First-principles data

Q: What does DD-r2SCANH with spin-orbit coupling give for triclinic Ge₅Li₂Mg₂O₁₃ (P1̄, triclinic)?
A: The computed bandgap energy is 7.0 eV.